Computed values

Q: What does r²SCAN give for cubic InZnAgY [#216]?
A: The modulus of elasticity in shear is 31.4 GPa, the Young's modulus (Y) is 83.2 GPa, the Poisson's ratio (μ) is 0.33, the density is 7.69 g cm⁻³, the modulus of hydrostatic compression is 80.0 GPa and the universal anisotropy index A^U is 0.72.

Task: estimate the r²SCAN result for Fe6Al5 [C2/m].
Answer: modulus of elasticity in shear 77.0 GPa, Young's modulus (Y) 195 GPa, Poisson's ratio (μ) 0.27, density 5.44 g cm⁻³, modulus of hydrostatic compression 138 GPa and universal anisotropy index A^U 0.12

Q: What does r²SCAN give for tetragonal Mn$_{3}$CrV$_{2}$ [#123]?
A: The modulus of elasticity in shear is 86.3 GPa, the Young's modulus (Y) is 198 GPa, the Poisson's ratio (μ) is 0.15, the density is 6.45 g cm⁻³, the modulus of hydrostatic compression is 93.3 GPa and the universal anisotropy index A^U is 0.00.

Q: What does r²SCAN+rVV10 give for monoclinic C$_{4}$H$_{4}$BrN$_{2}$NaO$_{3}$ [#15]?
A: The modulus of elasticity in shear is 11.0 GPa, the Young's modulus (Y) is 28.5 GPa, the Poisson's ratio (μ) is 0.30, the density is 2.27 g cm⁻³, the modulus of hydrostatic compression is 21.3 GPa and the universal anisotropy index A^U is 1.4.